Formula  Space group  Functional  Result
GeZr$_{4}$S$_{3}$Se$_{7}$  P3m1  vdW-DF2  cell volume (Z = 1) 406.8 Å³
H$_{2}$HgSiO$_{4}$  Pm  MACE-MPA-0 (machine-learned potential)  cell volume 73.84 Å³; number of atoms in the cell 8; volume per atom 9.230 Å³